## wurtzite CuCl (space group P63mc)
r2SCAN results
volume of the unit cell (Z = 2): 76.94 Å³
volume per atom: 19.23 Å³

## Ba2PtSe (space group P63/mmc)
r²SCAN+rVV10 results
unit-cell volume: 544.0 Å³
number of formula units Z: 4
volume per atom: 34.00 Å³

## BiCaCdNa (space group F-43m)
PBEsol+D3(BJ) results
cell volume V (16 atoms): 410.3 Å³

## CoCr2MnSe6 (space group R3)
r2SCAN results
volume of the conventional unit cell (hexagonal axes): 581.7 Å³
number of formula units Z: 3
volume per atom: 19.39 Å³

## Ti6GaAs (space group P-6m2)
SevenNet-l3i5 (machine-learned potential) results
conventional cell volume (8 atoms): 128.5 Å³

## Cs2HgSe4Sn (space group I-42m)
r2SCAN results
cell volume (Z = 2): 549.0 Å³

## Cs2LiCu3F12 (space group R-3m)
r2SCAN results
volume of the unit cell (hexagonal axes): 778.1 Å³
number of formula units Z: 3
volume per atom: 14.41 Å³

## Co4Pt5Zn (space group P4/mmm)
r2SCAN results
unit cell volume (Z = 1): 135.4 Å³

## Al7Mn3 (space group P3m1)
r2SCAN results
unit cell volume (Z = 1): 152.4 Å³

## Ba2MgS3 (space group Immm)
PET-OMAD-S (machine-learned potential) results
cell volume (Z = 2): 323.1 Å³

## Zr3Os2Pt (space group P-3m1)
PBE results
unit-cell volume (Z = 1): 108.5 Å³

## AgAu (space group P4/mmm)
PET-OMAD-S (machine-learned potential) results
volume of the unit cell (Z = 1): 33.51 Å³

## PbSi3 (space group Fmm2)
PBE results
conventional cell volume (16 atoms): 422.1 Å³

## AsBV2 (space group P63/mmc)
PBE results
conventional cell volume (Z = 2): 99.12 Å³
volume per atom: 12.39 Å³

## Ge2LaNi2Zr (space group P-3m1)
r2SCAN results
volume of the conventional unit cell (Z = 1): 110.3 Å³
volume per atom: 18.38 Å³

## FeMg2O3 (space group Cm)
r²SCAN+U results
cell volume: 230.9 Å³
number of atoms in the cell: 24